* Ba3Rh(CN)3 (P63/m, no. 176): r²SCAN dNN(C–N) 1.23 Å, dNN(Rh–C) 1.90 Å, dNN(Ba–N) 2.76 Å
* NH4Co(HCO2)Cl2 (C2/c, no. 15): r2SCAN+U+rVV10 dNN(N–H) 1.02 Å, dNN(H–C) 1.10 Å, dNN(C–O) 1.26 Å, dNN(Co–O) 2.08 Å, dNN(H–Cl) 2.42 Å
* thortveitite (scandium pyrosilicate) (C2/m, no. 12): r²SCAN dNN(Si–O) 1.61 Å, dNN(Sc–O) 2.09 Å
* BiCrF5 (C2/c, no. 15): r2SCAN+U dNN(Cr–F) 1.96 Å, dNN(Bi–F) 2.21 Å
* Y3SbAs2 (Immm, no. 71): r2SCAN+rVV10 dNN(Y–As) 2.89 Å, dNN(Y–Sb) 2.98 Å
* CaMg5Ga2 (Immm, no. 71): r²SCAN dNN(Mg–Ga) 2.73 Å, dNN(Ca–Ga) 3.22 Å
* Sr2YIrO6 (P21/c): r²SCAN dNN(Ir–O) 1.96 Å, dNN(Y–O) 2.21 Å, dNN(Sr–O) 2.55 Å
* Ba6PtS5 (C2/m, no. 12): r2SCAN+rVV10 dNN(Ba–Pt) 3.19 Å, dNN(Ba–S) 3.19 Å
* Y2CoPt4Ga3 (P-4m2): r²SCAN dNN(Pt–Ga) 2.44 Å, dNN(Co–Pt) 2.53 Å, dNN(Y–Pt) 3.10 Å
* frolovite (calcium tetrahydroxyborate): r2SCAN+rVV10 dNN(H–O) 0.96 Å, dNN(B–O) 1.44 Å, dNN(Ca–O) 2.39 Å
* Cd2PbSiAs4 (I-4, no. 82): r2SCAN+rVV10 dNN(Si–As) 2.36 Å, dNN(Cd–As) 2.63 Å, dNN(Pb–As) 2.71 Å
* La2Ni2Ag (Cmmm, no. 65): r²SCAN smallest nickel–nickel separation d_min 2.46 Å, dNN(Ni–Ag) 2.83 Å, dNN(La–Ni) 2.94 Å
* C9H11Cd2NO13 (P-1, no. 2): r2SCAN+rVV10 dNN(H–O) 0.98 Å, dNN(H–C) 1.08 Å, dNN(C–O) 1.25 Å, dNN(N–C) 1.33 Å, smallest carbon–carbon separation d_min 1.39 Å, dNN(Cd–O) 2.26 Å
* La2MnRh3Ge4 (P-4m2, no. 115): r²SCAN dNN(Rh–Ge) 2.48 Å, dNN(Mn–Ge) 2.57 Å, dNN(La–Ge) 3.27 Å
* CuAg6 (C2/m, no. 12): r²SCAN dNN(Cu–Ag) 2.71 Å, smallest silver–silver separation d_min 2.80 Å
* Rb6GeBr8 (R-3, no. 148): r2SCAN+rVV10 dNN(Ge–Br) 2.84 Å, dNN(Rb–Br) 3.39 Å
* CoMn2O4 (I41/amd): r2SCAN+U dNN(Mn–O) 1.93 Å, dNN(Co–O) 1.98 Å
* V2Ga3 (P4/m, no. 83): r²SCAN smallest gallium–gallium separation d_min 2.53 Å, dNN(V–Ga) 2.54 Å
* PtSn2 (P21/c, no. 14): r²SCAN dNN(Pt–Sn) 2.67 Å
* La4CoIn3 (P4/mmm): r²SCAN dNN(La–Co) 3.13 Å, dNN(La–In) 3.44 Å
* Ca3Cu8 (Im-3m): r²SCAN smallest copper–copper separation d_min 2.48 Å, dNN(Ca–Cu) 2.89 Å
* Pd3Au2Bi (P-3m1, no. 164): r²SCAN dNN(Pd–Au) 2.76 Å, dNN(Pd–Bi) 2.82 Å
* Al5Sb3Te3 (Pmm2, no. 25): r2SCAN+rVV10 dNN(Al–Te) 2.56 Å, dNN(Al–Sb) 2.65 Å
* Ca2MgCu3 (P63/mmc, no. 194): r²SCAN smallest copper–copper separation d_min 2.61 Å, dNN(Mg–Cu) 2.75 Å, dNN(Ca–Cu) 3.10 Å